Simulation summary

| crystal | symmetry | method | result |
|---|---|---|---|
| Zn3BeTe4 | I-42m, tetragonal | r²SCAN+rVV10 and r²SCAN | dimensionless Fröhlich hole–phonon coupling constant 0.453; hole polaron binding energy 13 meV; effective LO phonon energy ħω_LO 28 meV |
| Cu3VSe2S2 | Cmm2, orthorhombic | r²SCAN | dimensionless Fröhlich hole–phonon coupling constant 0.114; hole polaron binding energy 4.0 meV; m_pol (holes) 0.70 mₑ; effective LO phonon energy ħω_LO 35 meV |